{"compound": "Cs2HgSn3Se8", "space_group": "#19", "method": "r2SCAN+rVV10", "first-neighbor distance r(Sn–Se) [Å]": 2.48, "first-neighbor distance r(Hg–Se) [Å]": 2.66, "first-neighbor distance r(Cs–Se) [Å]": 3.63}
{"compound": "La3Ni4In4", "space_group": "#71", "method": "DFT (r2SCAN)", "first-neighbor distance r(Ni–In) [Å]": 2.67, "first-neighbor distance r(La–Ni) [Å]": 3.06}
{"compound": "Li3IrF7", "space_group": "#8", "method": "DFT (r2SCAN)", "first-neighbor distance r(Li–F) [Å]": 1.76, "first-neighbor distance r(Ir–F) [Å]": 1.91}
{"compound": "Sn5BiSb4", "space_group": "#139", "method": "r2SCAN+rVV10", "first-neighbor distance r(Sn–Sb) [Å]": 3.01, "first-neighbor distance r(Sn–Bi) [Å]": 3.08}
{"compound": "MgZnSe2", "space_group": "#26", "method": "r2SCAN+rVV10", "first-neighbor distance r(Zn–Se) [Å]": 2.44, "first-neighbor distance r(Mg–Se) [Å]": 2.55}
{"compound": "Sr6HoSc(BO3)6", "space_group": "R-3", "method": "DFT (r2SCAN)", "first-neighbor distance r(B–O) [Å]": 1.36, "first-neighbor distance r(Sc–O) [Å]": 2.09, "first-neighbor distance r(Ho–O) [Å]": 2.26, "first-neighbor distance r(Sr–O) [Å]": 2.52}
{"compound": "LaPd2AsP", "space_group": "#129", "method": "DFT (r2SCAN)", "first-neighbor distance r(Pd–P) [Å]": 2.38, "first-neighbor distance r(Pd–As) [Å]": 2.53, "first-neighbor distance r(La–Pd) [Å]": 3.24}
{"compound": "Ca3Ag2InAl6", "space_group": "#166", "method": "DFT (r2SCAN)", "first-neighbor distance r(Ag–Al) [Å]": 2.68, "first-neighbor distance r(In–Al) [Å]": 2.90, "first-neighbor distance r(Ca–Ag) [Å]": 3.26, "first-neighbor distance r(Ca–Al) [Å]": 3.29}
{"compound": "Ta2Rh5Pt", "space_group": "#55", "method": "DFT (r2SCAN)", "first-neighbor distance r(Ta–Rh) [Å]": 2.70, "closest Rh–Rh contact distance [Å]": 2.73, "first-neighbor distance r(Rh–Pt) [Å]": 2.74}
{"compound": "KLiPbO3", "space_group": "#11", "method": "DFT (r2SCAN)", "first-neighbor distance r(Li–O) [Å]": 1.90, "first-neighbor distance r(Pb–O) [Å]": 2.11, "first-neighbor distance r(K–O) [Å]": 2.78}
{"compound": "PtZn7", "space_group": "#225", "method": "DFT (r2SCAN)", "first-neighbor distance r(Pt–Zn) [Å]": 2.70, "closest Zn–Zn contact distance [Å]": 2.70}
{"compound": "V13Mn3", "space_group": "Amm2", "method": "DFT (r2SCAN)", "first-neighbor distance r(V–Mn) [Å]": 2.53}
{"compound": "Pu5Si3", "space_group": "#140", "method": "DFT (r2SCAN)", "closest Pu–Pu contact distance [Å]": 2.78, "closest Si–Si contact distance [Å]": 2.78, "first-neighbor distance r(Pu–Si) [Å]": 2.95}
{"compound": "CaB12C2", "space_group": "#74", "method": "DFT (r2SCAN)", "first-neighbor distance r(B–C) [Å]": 1.64, "closest B–B contact distance [Å]": 1.67, "first-neighbor distance r(Ca–C) [Å]": 2.39}
{"compound": "Bi2Cu2ZrO4S2", "space_group": "#139", "method": "DFT (r2SCAN)", "first-neighbor distance r(Zr–O) [Å]": 2.25, "first-neighbor distance r(Bi–O) [Å]": 2.29, "first-neighbor distance r(Cu–S) [Å]": 2.39}
{"compound": "La4CoPd", "space_group": "C2/c", "method": "DFT (r2SCAN)", "first-neighbor distance r(La–Co) [Å]": 2.68, "first-neighbor distance r(La–Pd) [Å]": 2.90}